According to r2SCAN meta-GGA, La3 O6 Sc1 (space group R-3) has a mean atoms-in-molecules (AIM) charge on La of 2.10 e, a mean atoms-in-molecules (AIM) charge on Sc of 2.09 e and a mean atoms-in-molecules (AIM) charge on O of -1.40 e.
At the HSE06 hybrid DFT level, O3 Pb2 (space group R-3) shows a high-frequency relative permittivity of 4.99, an index of refraction (n) of 2.23, a double refraction of 0.168, a normal-incidence reflectance below the band gap of 0.146 and an electronic polarizability volume of 12.1 Å³ per formula unit.
At the r²SCAN with HSE06 band edges level, Al on the Zn site in Mg2 P2 Zn1 (space group P3m1) (in the growth that favours it most) shows a defect formation energy E^f for a mid-gap Fermi level of 0.48 eV.
According to r2SCAN meta-GGA, Cu1 Li1 Se3 Th1 (space group Cmcm) has an E_above_hull of 38 meV atom⁻¹, an energy of cohesion of 4.56 eV per atom, a ρ_calc of 6.19 g/cm3 and a spin-orbit-corrected formation energy per atom of -1.391 eV per atom.
According to r2SCAN meta-GGA, Ag1 O1 P1 Th1 (space group P4/nmm) (at 600 K) (remark: These force constants put the top of the spectrum at 499 cm⁻¹, where frozen waves give 563, so the fit is doubtful) has a lattice contribution to the thermal conductivity parallel to a of 3.5 W/(m K), a phonon thermal conductivity along b of 3.5 W/(m K) and a κ_lat (c axis) of 0.99 W/(m K).
At the DD-RSH-CAM level, Cl on the S site in P2 S6 Zn2 (space group C2/m) (site 8j at 0.25 0.33 0.25) shows a trap level Et − Ev (-/+) of 2.00 eV and a trap depth Ec − Et (-/+) of 1.71 eV.
According to r2SCAN meta-GGA, Ag5 Rh1 Sc6 (space group Cmmm) has a cell volume per atom of 19.3 Å³/atom.
At the HSE12 level, Al1 Cd1 Cu3 Mg1 (space group P63mc) shows an electronic density of states near the Fermi level (within about 0.4 eV) of 0.148 states/eV per atom.